With r2SCAN meta-GGA, we obtain for LaBiFe$_2$O$_6$ [R32] (remark: doubtful: the cell and its end members may not have kept one structure) an energy of mixing from LaFeO3 and BiFeO3 in the R-3c structure of -1.516 meV/atom.
Calculations on V$_3$As$_2$O$_9$ [P4bm] (at a temperature of 300 K) with r2SCAN+U+rVV10 yield a median free path (heat carriers) of 69 nm, a median speed (heat carriers) of 3.5 km/s and a median lifetime (heat carriers) of 15 ps.
With r2SCAN+rVV10, we obtain for K$_3$WS$_4$ [Pnma] an energy of formation of -1.16 eV per atom.
Calculations on BaMnFeF$_7$ [C2/c] with r2SCAN+U yield a bulk over shear modulus of 2.63, a longitudinal sound speed of 4.69 km/s, a transverse sound speed of 2.35 km/s, a mean sound speed of 2.64 km/s, a Debye temperature of 330 K and a minimum lattice thermal conductivity of 0.92 W/(m K).
With r2SCAN meta-GGA, we obtain for the (101) surface of Fe5Si2B [I4/mcm] (ending in Fe over Si) a moment within spheres of topmost atoms (Fe) of 2.83 μB.
Calculations on TaPd2Al [P4/mmm] with MS2 yield a density of states within about 0.2 eV of the Fermi level of 0.628 states/eV per atom and a mean Fermi velocity of 5.187 10⁵ m/s.
Calculations on BaCaAuSi$_3$ [Fmmm] with r2SCAN meta-GGA yield an energy of formation of -0.64 eV per atom.
Calculations on Ca3PtSn5 [P-62m] with r2SCAN meta-GGA yield a states at the Fermi level of 0.37 per eV per atom.
Calculations on Ca$_4$Ga$_3$Ge(001) [Pmm2] with r2SCAN meta-GGA (remark: on the second side of (001), next to Ca and Ga) yield a barrier to splitting adsorbed N2 in r2SCAN of 1.02 eV, a barrier to splitting gaseous N2 in r2SCAN of 0.81 eV, an energy of N2's fragments side by side in r2SCAN of -0.45 eV and a transition-state energy for splitting N2 in r2SCAN of 0.806 eV.
With r2SCAN shifted to the HSE06 gap, we obtain for LiLa(CO3)2 [C2/c] a refractive index at 589 nm (at 7° from c) of 1.61, a refractive index at 589 nm (along b) of 1.74 and a refractive index at 589 nm (nearly perpendicular to the bc plane) of 1.76.
With r2SCAN meta-GGA, we obtain for LaCoN$_3$ [P$\bar{1}$] a lattice constant a of 4.219 Å, a lattice constant b of 5.404 Å and a lattice constant c of 7.006 Å.
Calculations on Ag3TaTe4 [P-43m] (temperature: 900, bands: hse06, carriers: electrons, doping: 19) with derived from AMSET without the carriers' screening of phonons (r2SCAN's bands fitted to HSE06's, with spin-orbit coupling), and from the phonons' Boltzmann equation (r2SCAN+rVV10) yield a peak figure of merit with electrons at 900 K for the lattice scaled from 300 K of 1.56.
Calculations on CaV3O5 [P21/m] with r2SCAN+U yield a net moment of 0.00 μB per atom.
Calculations on a substitutional As impurity at the Ge site (As$_{\mathrm{Ge}}$) (5-fold site) in Y$_2$CoNi$_4$Ge$_3$ [P$\bar{4}$m2] (on 1 of 9 sublattice sites) with r2SCAN+rVV10 (remark: doubtful) yield a net spin moment of the cell of 8.05 μB.
Calculations on 312 MAX phase Ti$_3$GeC$_2$ with revPBE+D3 yield a net moment of 0.00 μB per atom.
Calculations on rhombohedral Bi$_2$GeTe$_4$(0001) covered by δ-NbN(100) with r2SCAN+rVV10 (remark: this method failed a lab check: work of separation) yield a work of separation of 0.63 J/m².